Calculated properties

| Crystal | Space group | Method | Energy offset between the first and second valence bands [eV] |
|---|---|---|---|
| TbPrH₂Br₄ | #187 | r2SCAN+rVV10 | 0.34 |
| C₈H₁₃F₂N₃O₃S | #4 | r2SCAN+rVV10 | 0.00 |
| AuSr₃LiO₆ | #167 | r2SCAN meta-GGA | 0.04 |
| InSnS3 | P-31m | r2SCAN+rVV10 | 0.69 |
| Sr6As2PN | P21/c | r2SCAN+rVV10 | 0.00 |
| GaScMgCl₆ | #163 | r2SCAN+rVV10 | 0.57 |
| Mg₂BaS₃ | #71 | r2SCAN meta-GGA | 0.31 |
| BaB2S4 | Cccm | r2SCAN meta-GGA | 0.00 |